Simulation summary

1. Co1 Fe1 La2 (space group #160): r2SCAN+rVV10 minimum iron–cobalt bond distance d_min 2.33 Å, minimum lanthanum–cobalt bond distance d_min 3.03 Å, minimum lanthanum–iron bond distance d_min 3.03 Å
2. wolframite-type magnesium tungstate (space group #13), W 4f7/2 XPS peak: DFT-HSE06 BE relative to the VBM 32.31 eV
3. trigonal Ta2C(01-11)/cubic Cu(100) stack, coincidence cell 3: r2SCAN+rVV10 work of separation W_sep 3.38 J/m², shortest film–substrate distance 2.02 Å, work function difference (Ta2C minus Cu) -0.0719 eV
4. Al2 Cu1 I1 Se3 (space group #8): DFT-PBEsol (remark: doubtful) ε(0) 8.8